DFT results

formula & symmetry & method & density of states at the Fermi energy [per eV per atom] \\
\hline
tetragonal Zr$_2$IrGe$_2$ & #127 & r2SCAN & 0.60 \\